Calculated properties

[r2SCAN meta-GGA] Sc4Cu3Zn [Pmmm]: colour CIELAB (L*) = 68, colour CIELAB (a*) = 5, colour CIELAB (b*) = 4, colour CIELAB (C*) = 6
[r2SCAN meta-GGA] Sr3Au4Si2 [C2/m]: colour CIELAB (L*) = 80, colour CIELAB (a*) = -2, colour CIELAB (b*) = 4, colour CIELAB (C*) = 4
[r2SCAN meta-GGA] Y₂ScPtGa₃Ge₂ [Amm2]: colour CIELAB (L*) = 77, colour CIELAB (a*) = 2, colour CIELAB (b*) = -3, colour CIELAB (C*) = 4
[r2SCAN meta-GGA] Ca₂Pd₂Au [Immm]: colour CIELAB (L*) = 75, colour CIELAB (a*) = 2, colour CIELAB (b*) = 5, colour CIELAB (C*) = 5